| crystal | symmetry | system | theory | remark | result |
|---|---|---|---|---|---|
| AgCuCdSnSe₄ | I-4, #82 | indium substituting for cadmium (In(Cd)) | r2SCAN+rVV10 with HSE06 band edges | - | transition level above valence band (+1/0) 0.61 eV; transition level below conduction band (+1/0) 0.01 eV |
| barium copper fluoride Ba₂CuF₆ | Cmce, #64 | - | r2SCAN shifted to the HSE06 gap | - | onset of direct absorption at 1 per μm 4.76 eV; calculated onset above band gap 0.00 eV; onset of direct absorption at 10 per μm 4.76 eV; direct absorption at 589 nm 0.00 per μm; efficiency of an ideal solar cell 0.5 μm thick by direct absorption 0.0 % |
| ScHfP2 | I41/amd | - | r²SCAN | - | calculated band gap 0.00 eV |
| Mg-Zr-Cu compound Mg₂ZrCu | P4/mmm, #123 | - | EAM (force field) | - | lowest optical phonon at the zone centre (negative if imaginary) 103.8 cm⁻¹ |
| Ni2W(CN)8 | I4/mcm | - | r2SCAN with spin–orbit coupling | The undoped crystal's own electrons and holes change the coefficient by 10 μV/K or more up to 10¹⁸ per cm³ at 900 K, and the second set's often at heavier doping and lower temperature too. Those values hang on the gap, and on giving electrons and holes the same relaxation time. r2SCAN usually makes a gap too narrow | undoped Seebeck coefficient (a, 600 K) 248 μV/K; undoped Seebeck coefficient (c, 600 K) 501 μV/K; undoped Seebeck coefficient (c, 900 K) 370 μV/K |
| K3CuH4 | Pmmn | - | r²SCAN | - | r2SCAN gap without the coupling 2.65 eV |
| SrCaMgSbP | Cmc2₁, #36 | mobile holes (h⁺) | r2SCAN with spin–orbit coupling | The undoped crystal's own electrons and holes change the coefficient by 10 μV/K or more up to 10¹⁸ per cm³ at 900 K, and the second set's often at heavier doping and lower temperature too. Those values hang on the gap, and on giving electrons and holes the same relaxation time. r2SCAN usually makes a gap too narrow. HSE06 gives these bands a gap of 1.39 eV | Seebeck coefficient at 600 K (doping 1e+18 per cm³) 592 μV/K; Seebeck coefficient at 600 K (doping 1e+19 per cm³) 394 μV/K; Seebeck coefficient at 600 K (doping 1e+20 per cm³) 207 μV/K; Seebeck coefficient at 600 K (doping 1e+21 per cm³) 71 μV/K |
| chromium niobium vanadium oxide CrNbVO₆ | P4₂nm, #102 | - | r2SCAN+U | - | nearest neighbours (V–O) 1.91 Å; nearest neighbours (Nb–O) 1.94 Å; nearest neighbours (Cr–O) 1.96 Å |